Calculations on As$_{2}$S$_{6}$U (P4$_{2}$/m) with r2SCAN+rVV10 yield an electron occupation of the 3p subshell per sulfur atom of 4.3 and a normalized first moment of the occupied S 3p projected density of states about the VBM of -2.45 eV.
Calculations on Co2RhSn3 (Cmmm) with r²SCAN yield a DOS(E$_{F}$) of 0.32 per eV per atom.
With r²SCAN, we obtain for RhPd2Pt5 (Fmmm) an elastic modulus c$_{44}$ of 104 GPa, an elastic modulus c$_{55}$ of 50.5 GPa and an elastic modulus c$_{66}$ of 110 GPa.
Calculations on Al$_{2}$Co$_{3}$Si(110) (P4/mmm) with r²SCAN yield a surface formation energy of 2.07 J/m^2.
With r2SCAN + SOC, we obtain for holes in Sr2AgO2F (R-3m) (remark: The holes are so heavy that they may hop rather than move in bands, which the calculation assumes) a highest power factor normalised by the relaxation time at 300 K of 19 ×10¹⁰ W/(m K² s), a highest power factor normalised by the relaxation time at 600 K of 26 ×10¹⁰ W/(m K² s) and a highest power factor normalised by the relaxation time at 900 K of 28 ×10¹⁰ W/(m K² s).
Calculations on the (100) surface of CaRuSn (P4/nmm) (13.5 Å film) with GGA-PBEsol yield a surface formation energy of 1.28 J/m^2.
With r2SCAN + SOC, we obtain for HfMnSi (I4/mmm) a magnetocrystalline anisotropy constant of 4.97 MJ/m³ and a magnetocrystalline energy of 1.4 meV per magnetic atom.
With GGA-PBEsol, we obtain for the (110) surface of Y3AgCu2 (P4/mmm) (9.8 Å film) an average DOS within approximately ±0.2 eV of the Fermi level of 0.823 states/eV per atom.
Calculations on CdGeK$_{2}$S$_{4}$ (I$\bar{4}$) with DD-RSH-CAM yield a calculated bandgap energy of 4.25 eV.
With vdW-DF-cx, we obtain for B$_{4}$Re (P6$_{3}$/mmc) a rigidity modulus μ of the isotropic aggregate of 224 GPa, an E (polycrystalline average) of 543 GPa, a polycrystalline Poisson's ratio ν of 0.212, a c$_{11}$ of 572 GPa, a c$_{12}$ of 132 GPa and a c$_{13}$ of 123 GPa.
Calculations on Mg$_{6}$SbZn (Amm2) with r²SCAN yield a ⟨V$_{Bader}$⟩(Mg) of 9.9 Å³, a ⟨V$_{Bader}$⟩(Zn) of 39.9 Å³ and a ⟨V$_{Bader}$⟩(Sb) of 48.6 Å³.
With r²SCAN, we obtain for La$_{2}$O$_{4}$(11$\bar{1}$) (C2/m) (top layer O, then O and La) a surface formation energy of 0.72 J/m^2.
With PET-OMat-S (machine-learned potential), we obtain for AsCaCuF (P4/nmm) (+1% uniaxial strain along [100]) a volume per atom of 16.7 Å³/atom.
With r²SCAN, we obtain for La3Y2NpN6 (C2/m) a mean Bader effective charge Q$_{B}$ of La of 1.69 e, a mean Bader effective charge Q$_{B}$ of Y of 1.95 e, a mean Bader effective charge Q$_{B}$ of Np of 2.06 e and a mean Bader effective charge Q$_{B}$ of N of -1.84 e.
With LDA, we obtain for Bi$_{4}$Cd$_{3}$Cu$_{4}$Ge (P$\bar{4}$3m) a formation enthalpy of 0.19 eV/atom.
With r²SCAN, we obtain for CY$_{2}$ (P6$_{3}$/mmc) a lightness in the CIE L*a*b* color space of 67, an a* value of -1, a CIE 1976 b* coordinate of -1 and a CIELAB chroma C* of 1.